hybrid DFT (HSE06) predicts that the F-Hf pair (F_{i}–Hf_{Zr}) in monoclinic zirconia (remark: Hf_Zr–F_i(+1) can rearrange into a lower defect; Hf_Zr–F_i can rearrange into a lower defect; F_i(+1) can rearrange into a lower defect; F_i can rearrange into a lower defect) has a binding energy (positive if they attract) (Hf_Zr(0) + F_i(+1) → Hf_Zr–F_i(+1)) of 0.01 eV.

DFT (r2SCAN) predicts that C on Si's site next to interstitial Fe in diamond cubic Si (Fd-3m) has a binding energy (positive if they attract) (C_Si(0) + Fe_i(+1) → C_Si–Fe_i(+1)) of -0.01 eV and a binding energy (positive if they attract) (C_Si(0) + Fe_i(0) → C_Si–Fe_i(0)) of -0.11 eV.

hybrid DFT (HSE06) gives a vacancy of Hf next to interstitial Li in monoclinic HfO2 (P21/c) (remark: the atom fills the vacancy; v_Hf(-4) may not be converged; some electrons of Li_i(-1) may be the host's own) a binding energy (positive if they attract) (Fermi level at the conduction band's bottom) of 3.37 eV.

DFT (r2SCAN) gives the F-Li pair (F_{i}–Li_{Zn}) in monoclinic IGZO (InGaZnO4) (#10) (an ordered alloy) (remark: Li_Zn–F_i(0) can rearrange into a lower defect; Li_Zn–F_i can rearrange into a lower defect; F_i can rearrange into a lower defect) a binding energy (positive if they attract) (Li_Zn(0) + F_i(0) → Li_Zn–F_i(0)) of 0.34 eV.

hybrid DFT (HSE06) predicts that the Se-S pair (Se_{P}–S_{P}) in indium phosphide (InP) has a binding energy (positive if they attract) (Fermi level at the valence band's top) of -0.28 eV, a binding energy (positive if they attract) (Fermi level at mid-gap) of -0.28 eV, a binding energy (positive if they attract) (Fermi level at the conduction band's bottom) of -0.28 eV and a binding energy (positive if they attract) (between neutral defects) of -0.28 eV.

hybrid DFT (HSE06) predicts that the Na-Hf pair (Na_{i}–Hf_{Si}) in low quartz (silica) has a binding energy (positive if they attract) (Hf_Si(0) + Na_i(+1) → Hf_Si–Na_i(+1)) of 0.21 eV.

DFT (r2SCAN) gives Sc on Mg's site next to Sc on Mg's site in MgO (Fm-3m) a binding energy (positive if they attract) (Sc_Mg(+1) + Sc_Mg(+1) → Sc_Mg–Sc_Mg(+2)) of -0.49 eV, a binding energy (positive if they attract) (Sc_Mg(0) + Sc_Mg(+1) → Sc_Mg–Sc_Mg(+1)) of 0.84 eV and a binding energy (positive if they attract) (Sc_Mg(0) + Sc_Mg(0) → Sc_Mg–Sc_Mg(0)) of 1.25 eV.

DFT (r2SCAN) gives the O-B pair (O_{i}–B_{Ge}) in germanium (Ge) a binding energy (positive if they attract) (B_Ge(-1) + O_i(0) → B_Ge–O_i(-1)) of 0.98 eV.

hybrid DFT (HSE06) predicts that the Zr-Zn pair (Zr_{Al}–Zn_{Al}) in aluminum nitride (AlN) has a binding energy (positive if they attract) (Zn_Al(0) + Zr_Al(+1) → Zn_Al–Zr_Al(+1)) of 0.17 eV, a binding energy (positive if they attract) (Zn_Al(-1) + Zr_Al(+1) → Zn_Al–Zr_Al(0)) of 0.65 eV and a binding energy (positive if they attract) (Zn_Al(-1) + Zr_Al(0) → Zn_Al–Zr_Al(-1)) of 0.20 eV.

hybrid DFT (HSE06) predicts that the Ti-Si pair (Ti_{Si}–Si_{C}) in 4H-silicon carbide (#186) has a binding energy (positive if they attract) (Si_C(+1) + Ti_Si(0) + 2 h⁺ → Si_C–Ti_Si(+3)) of 1.31 eV, a binding energy (positive if they attract) (Si_C(+1) + Ti_Si(0) → Si_C–Ti_Si(+1)) of 0.77 eV, a binding energy (positive if they attract) (Si_C(0) + Ti_Si(0) → Si_C–Ti_Si(0)) of 0.38 eV and a binding energy (positive if they attract) (Si_C(0) + Ti_Si(-1) → Si_C–Ti_Si(-1)) of 0.47 eV.

hybrid DFT (HSE06) gives the vacancy-Ta pair (V_{W}–Ta_{W}) in 2H-tungsten diselenide a binding energy (positive if they attract) (Ta_W(-1) + v_W(0) + h⁺ → Ta_W–v_W(0)) of 0.66 eV, a binding energy (positive if they attract) (Ta_W(-1) + v_W(0) → Ta_W–v_W(-1)) of 0.33 eV and a binding energy (positive if they attract) (Ta_W(-1) + v_W(-1) → Ta_W–v_W(-2)) of -0.08 eV.

hybrid DFT (HSE06) predicts that the vacancy-Ca pair (V_{Ga}–Ca_{Ga}) in monoclinic gallium oxide (remark: Ca_Ga–v_Ga can rearrange into a lower defect; the host may rearrange around v_Ga(-2); v_Ga can rearrange into a lower defect) has a binding energy (positive if they attract) (Fermi level at mid-gap) of 0.55 eV.

hybrid DFT (HSE06) gives the H-H pair (H_{i}–H_{i}) in zinc oxide (ZnO) a binding energy (positive if they attract) (Fermi level at the valence band's top) of -0.29 eV, a binding energy (positive if they attract) (Fermi level at mid-gap) of -0.29 eV, a binding energy (positive if they attract) (Fermi level at the conduction band's bottom) of 0.05 eV and a binding energy (positive if they attract) (between neutral defects) of 0.05 eV.

DFT (r2SCAN) gives the vacancy-Sn pair (V_{Ga}–Sn_{Ga}) in gallium arsenide (GaAs) (remark: Sn_Ga–v_Ga can rearrange into a lower defect; v_Ga can rearrange into a lower defect) a binding energy (positive if they attract) (Sn_Ga(+1) + v_Ga(-1) → Sn_Ga–v_Ga(0)) of 0.49 eV, a binding energy (positive if they attract) (Sn_Ga(+1) + v_Ga(-2) → Sn_Ga–v_Ga(-1)) of 0.70 eV and a binding energy (positive if they attract) (Sn_Ga(+1) + v_Ga(-3) → Sn_Ga–v_Ga(-2)) of 0.90 eV.

PBE0 gives the Y-Sr pair (Y_{Zr}–Sr_{Hf}) in ordered Hf0.5Zr0.5O2 (#7) (an ordered alloy) (remark: the host may rearrange around Sr_Hf–Y_Zr(+1); the host may rearrange around Sr_Hf(+2)) a binding energy (positive if they attract) (Sr_Hf(+2) + Y_Zr(-1) → Sr_Hf–Y_Zr(+1)) of 0.31 eV.

PBE0 predicts that the vacancy-Ga pair (V_{O}–Ga_{Al}) in α-alumina (#167) (remark: some electrons of Ga_Al(-2) may be the host's own) has a binding energy (positive if they attract) (Ga_Al(-2) + v_O(0) → Ga_Al–v_O(-2)) of 1.79 eV.